Within r2SCAN meta-GGA, InTa5S8 [C2/m] is found to have an EFG tensor eigenvalue Vzz for In of 5.82 ×10²¹ V/m², a η of the EFG at In of 0.08, an absolute value of the nuclear quadrupole coupling constant of indium of 109 MHz and a highest nuclear quadrupole resonance frequency of indium of 18.1 MHz. Within r2SCAN meta-GGA, ordered ScP0.5Sb0.5 [#123] is found to have a lowest Γ-point phonon frequency excluding acoustic modes (imaginary reported as negative) of 94.45 1/cm. Measurements on PNBr2 (Pnma) find a density of 3.182 g/cm³ (single crystal, X-ray). Within HSE06+D3, PNBr2 [#36] is found to have a density of 2.916 g/cm³, a mean distance to the closest neighbouring atom of 1.871 Å, an a-axis lattice constant of 12.93 Å, a lattice parameter b of 7.346 Å, a length of lattice vector c of 4.911 Å and an avg. NN distance (Br) of 2.180 Å. Within r2SCAN meta-GGA, InScS2 [#160] is found to have a bulk/shear modulus ratio of 1.76, a longitudinal elastic wave velocity (vl) of 4.36 km/s, a transverse sound velocity of 2.48 km/s, an average speed of sound of 2.76 km/s, a Debye temperature of 290 K and a minimum phonon thermal conductivity of 0.65 W m⁻¹ K⁻¹. Within r2SCAN meta-GGA, Y6ZnSi2 [Immm] is found to have an imaginary part of the interband dielectric function at 3 eV of 11 and an imaginary part of the interband dielectric function at 5 eV of 6.7. HfTaN2 [P4/mmm] was studied in r2SCAN meta-GGA, where its average volume per atom equals 11 Å³/atom. Within HSE06 + SOC, holes in cubic zinc nitride is found to have a Seebeck coefficient S at T = 600 K and doping concentration 1e+18 cm⁻³ of 722 μV/K, a Seebeck coefficient S at T = 600 K and doping concentration 1e+19 cm⁻³ of 524 μV/K, a Seebeck coefficient S at T = 600 K and doping concentration 1e+20 cm⁻³ of 327 μV/K and a Seebeck coefficient S at T = 600 K and doping concentration 1e+21 cm⁻³ of 141 μV/K. CuTlFr2F6 [#225] was studied in r2SCAN meta-GGA, where its distance to the convex hull equals 27 meV/atom, its density equals 7.22 g/cm³ and its formation energy per atom including spin-orbit coupling equals -2.319 eV atom⁻¹. Ca2PbCuF8 [P-1] was studied in r2SCAN shifted to the HSE06 gap, where its photon energy at which the direct absorption coefficient reaches 1 μm⁻¹ equals 4.23 eV, its calculated E_onset − Eg equals 0.29 eV, its photon energy at which the direct absorption coefficient reaches 10 μm⁻¹ equals 7.69 eV, its α at 589 nm (direct transitions only) equals 0.00 per μm and its ideal solar cell efficiency for a 0.5 μm thick absorber with direct absorption only equals 0.0 %. Within r2SCAN meta-GGA, Sn2Au2Ca [#129] is found to have a L* of 76, a CIE a* of -2, a b* value of -1 and a CIELAB chroma of 2. TlPuO5As [#15] was studied in r2SCAN meta-GGA, where its μ_Pu equals 3.47 μ_B. Within r2SCAN meta-GGA, Pt5RhNb6 [#71] is found to have an unscreened Drude plasma energy of 6.31 eV, a minimum unscreened plasma energy over polarizations of 6.14 eV, an energy of the lowest-lying plasmon of 13.40 eV, a plasmonic quality factor −ε1/ε2 at 633 nm of 0.21, a solar absorptance at zero transmittance of 36 % and a visible transmittance T_vis at a film thickness of 10 nm of 14 %. Within HSE06 hybrid DFT, a (001) slab of gillespite-type CrCaSi4O10 (top layer half a plane of Ca, then CrO4, from the bulk band edges) is found to have an E_vac − E_CBM of 0.3 eV. MgCr3S6O24 [#146] was studied in r2SCAN+U, where its total magnetic moment per atom equals 0.2 Bohr magnetons per atom. Within r2SCAN meta-GGA, Cu4Nd3Ge4 [#71] is found to have a G of 59.8 GPa, a Young's modulus E of 149 GPa, a Poisson's ratio of 0.25, a density of 7.86 g/cm³, a B of 97.6 GPa and a universal elastic anisotropy (AU) of 0.43. A (110) surface slab of Au2MnMg (about 9 Å thick, with Zn for the outermost Mg) was studied in DFT (PBEsol), where its total magnetic moment per atom equals 1.0 Bohr magnetons per atom. Within r2SCAN+rVV10 shifted to the HSE06 gap, C16H28O2S2Si4 [#2] is found to have a photon energy at which the direct absorption coefficient reaches 1 μm⁻¹ of 4.90 eV, a calculated E_onset − Eg of 0.15 eV, a photon energy at which the direct absorption coefficient reaches 10 μm⁻¹ of 4.95 eV, an α at 589 nm (direct transitions only) of 0.00 per μm and an ideal solar cell efficiency for a 0.5 μm thick absorber with direct absorption only of 0.0 %. Within r2SCAN meta-GGA, RuNb3Ti2 [#194] is found to have a superconducting pairing gap of 0.025 meV, a London penetration depth λL of 74 nm, a ξ of 2200 nm, a Sommerfeld constant γ including the electron-phonon factor (1 + λ) of 10 mJ/(K² mol of formula units), a total DOS at the Fermi level (both spins) of 0.53 per eV per atom and a Drude plasma energy of 3.1 eV. CaCuTi(PO4)3 [R3c] was studied in r2SCAN meta-GGA, where its absolute value of the nuclear quadrupole coupling constant of copper equals 5.08 MHz, its highest nuclear quadrupole resonance frequency of copper equals 2.54 MHz, its EFG tensor eigenvalue Vzz for Ti equals -0.195 ×10²¹ V/m², its η of the EFG at Ti equals 0.00, its absolute value of the nuclear quadrupole coupling constant of titanium equals 1.17 MHz and its highest nuclear quadrupole resonance frequency of titanium equals 0.250 MHz. Within r2SCAN+rVV10, GaNi6As5 [#59] is found to have a total magnetic moment per atom of 0.0 Bohr magnetons per atom. Within DFT (PBEsol), indium(I) selenide (In2Se) [#12] is found to have a lowest Γ-point phonon frequency excluding acoustic modes (imaginary reported as negative) of 18.75 1/cm. A (100) slab of krauskopfite (BaSi2O4(OH)2·2H2O) (top layer H (out of OH), then half a plane of O2H2, H, O (out of OH) and O) was studied in r2SCAN meta-GGA, where its H surface-atom displacement along the outward normal, referenced to the slab center equals -1.05 Å. WHoC2 [#62] was studied in r2SCAN meta-GGA, where its formation enthalpy equals -0.4 eV atom⁻¹. Within r2SCAN meta-GGA, the (010) surface of Ag2S2O7 [P-1] (ending in O over O) is found to have an O surface-atom displacement along the outward normal, referenced to the slab center of 0.12 Å. ThAu2Na2Te4 [#12] was studied in r2SCAN meta-GGA, where its r2SCAN-calculated gap in the absence of spin-orbit effects equals 0.35 eV. amorphous Hf–Ta–Si–O (12.6 at.% Hf, 11 at.% Ta, 7.9 at.% Si and 68.5 at.% O) was studied in r2SCAN+rVV10 (remark: a learned potential made the glass), where its constant-volume specific heat (harmonic approximation, 500 K) equals 0.385 J g⁻¹ K⁻¹ and its constant-volume specific heat (harmonic approximation, 600 K) equals 0.402 J g⁻¹ K⁻¹. Within r2SCAN meta-GGA, DyCu2In [Fm-3m] is found to have a G of 45 GPa and a Young's modulus E of 117 GPa. CuAu-ordered InAlAs2 [P-4m2] was studied in Meep, on r2SCAN+rVV10 with the gap of HSE06, where its ER of the wire-grid polarizer (WGP) at 365 nm equals 25.3 dB and its transmittance of the wire-grid polariser at a wavelength of 365 nm equals 66 %. The B_Si defect in orthorhombic iron disilicide (site 16g at 0.13 0.04 0.73) was studied in r2SCAN with HSE06 band edges (remark: further charges may be stable), where its E_ZPL (electron capture, initial charge 0) equals 1.30 eV, its reorganisation energy λ for electron capture by a centre of charge 0 equals 0.21 eV, its mean energy of the phonons coupled to electron capture by a center of charge 0 equals 47 meV and its vertical emission energy for radiative electron capture by the 0 state equals 1.09 eV. Within r2SCAN meta-GGA, Mn2BaO4 [#11] is found to have a density of 5.33 g/cm³, an E_compound − E_competing phases of 21 meV/atom and an atomisation energy per atom of 5.23 eV atom⁻¹. Within r2SCAN meta-GGA, Ta4Ga2C [Pbam] is found to have a bulk modulus of 201 GPa. Hf2Rh [P-3m1] was studied in SevenNet-l3i5 (machine-learned potential) (remark: without LO-TO splitting), where its highest optical phonon frequency at Γ equals 140 1/cm.